Computed values

formula; space group; method; remark; result
Au3CuSn4; Pmma, no. 51; PBEsol; -; "unit cell volume 344.7 Å³; number of formula units Z 2"
K2TlSb; P6_3/mmc, no. 194; r2SCAN; -; unit cell volume (Z = 2) 308.1 Å³
YMn3Al3GaO12; R-3, no. 148; HSE06; not the ground state; "unit cell volume (hexagonal axes) 560.9 Å³; number of formula units Z 3"
chlorine nitrate; P2_12_12_1, no. 19; HSE06+D3; -; "unit cell volume (20 atoms) 331.8 Å³; volume per atom 16.59 Å³"
Y3AsP2O12; C222, no. 21; r2SCAN; -; "unit cell volume 763.9 Å³; number of formula units Z 2"
Ti5ON4; I4/m, no. 87; r2SCAN; -; "unit cell volume (Z = 2) 191.0 Å³; volume per atom 9.550 Å³"
LaPTe4; P-1; rev-vdW-DF2; -; "unit cell volume 394.4 Å³; number of atoms in the cell 12"
ZnS; R3m; PET-OMAD-S (machine-learned potential); -; unit cell volume (hexagonal axes, 24 atoms) 461.4 Å³
RuMo3N4; P-6m2, no. 187; r2SCAN; -; "unit cell volume 80.62 Å³; number of formula units Z 1; volume per atom 10.08 Å³"
RbKMnF6; F-43m, no. 216; r²SCAN+U; -; "unit cell volume 574.6 Å³; number of atoms in the cell 36; volume per atom 15.96 Å³"
MgHgZnTe3; Cm, no. 8; r²SCAN+D4; -; "unit cell volume 384.9 Å³; number of atoms in the cell 12; volume per atom 32.08 Å³"
Bi7Ta3O18; P1; HSE06; -; unit cell volume (56 atoms) 829.4 Å³